DFT results

| Crystal | Space group | Functional | Result |
|---|---|---|---|
| α-nickel monosulfide | - | r²SCANh | conventional cell volume (4 atoms) 57.60 Å³ |
| titania (anatase) | - | MACE-MPA-0 (machine-learned potential) | conventional cell volume (12 atoms) 141.7 Å³ |
| cubic strontium chloride | - | AM05 | conventional cell volume (12 atoms) 341.1 Å³ |
| CsNa2H2F | Immm | DFT-PBEsol | conventional cell volume (12 atoms) 219.8 Å³ |
| HfZr2S6 | P-3m1 | rev-vdW-DF2 | conventional cell volume 170.0 Å³; number of formula units Z 1; volume per atom 18.89 Å³ |
| K2AuP | Cmcm | DFT-PBEsol | conventional cell volume 436.5 Å³; number of atoms in the cell 16 |
| CsRbCaF4 | I4mm | DFT (LDA) | conventional cell volume (Z = 2) 264.1 Å³; volume per atom 18.86 Å³ |
| Gd6Cu16Ge7 | Fm-3m | PBE+U | conventional cell volume (116 atoms) 1900 Å³ |
| AlBNAs | R3m | DFT-r2SCAN | conventional cell volume (hexagonal axes, Z = 3) 148.6 Å³ |
| tungstic oxide | P4/nmm | DFT-r2SCAN | conventional cell volume (Z = 2) 112.1 Å³ |
| CsCuSe4 | P2_12_12_1 | DFT-r2SCAN | conventional cell volume 725.8 Å³; number of formula units Z 4 |
| Sr3AuI3 | P21/m | r²SCAN+rVV10 | conventional cell volume (Z = 2) 558.5 Å³ |
| AlHfBO5 | P-1 | DFT-r2SCAN | conventional cell volume 144.2 Å³; number of atoms in the cell 16 |
| Cd4SSe2Te | P3m1 | DFT (LDA) | conventional cell volume (8 atoms) 219.7 Å³ |
| AuF4 | Fdd2 | DFT-r2SCAN | conventional cell volume 556.0 Å³; number of atoms in the cell 40 |
| MnFeCo | P3m1 | MEAM (force field) | conventional cell volume 35.02 Å³; number of formula units Z 1 |